Ca2YRhO6 [P21/c] by DFT-r2SCAN -> states at the Fermi level 0.38 per eV per atom
NbMnF6 [P-1, triclinic] by r2SCAN+U -> field gradient Vzz (Mn) 1.81 ×10²¹ V/m², field gradient's asymmetry (Mn) 0.33, quadrupole coupling size (Mn) 14.4 MHz, highest NQR line (Mn) 4.23 MHz, field gradient Vzz (Nb) -11.6 ×10²¹ V/m², field gradient's asymmetry (Nb) 0.91
Nb3ZrC3 [R3m, rhombohedral] by DFT-PBEsol -> lowest optical phonon at the zone centre (negative if imaginary) 72.02 cm⁻¹
AuAgRbCl6 [P1, triclinic] by r2SCAN+rVV10 -> electron mass (at 4° from [110]) 2.9 m_e, electron mass (at 18° from c) 11 m_e
In5PdZr [P4/mmm, tetragonal] by DFT-r2SCAN -> calculated band gap 0.00 eV
MgMn3CrO8 [Cm] by r2SCAN+U and HSE06 -> largest longitudinal e 0.32 C/m², largest longitudinal d 1.6 pC/N, largest shear d 2.8 pC/N, size of hydrostatic d 1.3 pC/N, largest longitudinal g 18.8 mV m/N, largest thickness coupling k2 0.4 %
HfBe2Ba2O6 [R-3m, rhombohedral] by DFT-r2SCAN -> distance to the next valence band 0.26 eV
Sn2Ba3 [P43212, tetragonal], tin-119 Mössbauer spectra by DFT-r2SCAN -> isomer shift against CaSnO3 or SnO2 (Sn) 1.94 mm/s, quadrupole splitting (Sn) -1.28 mm/s, field gradient Vzz (Sn) 15.2 ×10²¹ V/m², field gradient's asymmetry (Sn) 0.24
Be4CsAs3 [P4/mmm, tetragonal] by evGW0@r2SCAN -> calculated band gap 1.29 eV
K2AgSbS4 [Pnn2] by r2SCAN+rVV10 -> bulk modulus 26 GPa
KPdHfF7 [Pnna] by DFT-r2SCAN -> electrons per atom (filled shells, F 2p) 5.6, band centre from the valence band top (filled shells, F 2p) -3.58 eV
Ni4SbAs [Imma] by DFT-r2SCAN -> quadrupole coupling size (As) 74.9 MHz, highest NQR line (As) 42.5 MHz